DFT results

rhombohedral bismuth(III) selenide was studied in PBE+D3(BJ), where its unit cell volume (hexagonal axes) equals 422.9 Å³ and its number of formula units Z equals 3.

La4Nb3O12(AsO4) in P-4 was studied in r2SCAN meta-GGA, where its cell volume equals 335.8 Å³ and its number of formula units Z equals 1.

X2-YSO was studied in r2SCAN meta-GGA, where its unit cell volume (64 atoms) equals 859.5 Å³.

Within r2SCAN+U, hexagonal PuO(CO$_{3}$) in P6$_{3}$/mmc is found to have a volume of the conventional unit cell (12 atoms) of 179.2 Å³ and a volume per atom of 14.93 Å³.

orthorhombic AlB$_{2}$N$_{3}$ in Fmm2 was studied in DFT-LDA, where its cell volume V equals 242.9 Å³, its number of atoms in the cell equals 24 and its volume per atom equals 10.12 Å³.

monoclinic Cs$_{2}$CuHg$_{2}$O$_{4}$ in P2/m was studied in r2SCAN+rVV10, where its cell volume V (Z = 2) equals 380.7 Å³ and its volume per atom equals 21.15 Å³.

Within MACE-MPA-0+D3(BJ) (machine-learned potential), orthorhombic Zn$_{7}$S$_{3}$Se$_{4}$ in Imm2 is found to have a unit cell volume of 597.3 Å³, a number of atoms in the cell of 28 and a volume per atom of 21.33 Å³.

Within vdW-DF2, monoclinic Ge$_{2}$BiSbTe$_{5}$ in Cm is found to have a unit cell volume of 687.8 Å³ and a number of formula units Z of 2.